crystal & theory & remark & Schottky barrier to the conduction band [eV] & Schottky barrier to the valence band [eV] \\
\hline
Ti2AlN(0001) deposited on magnesium oxide (100) & r2SCAN+rVV10 with HSE06 band edges & this method failed a lab check: a barrier's change between two metals on one substrate & 2.52 & 4.17 \\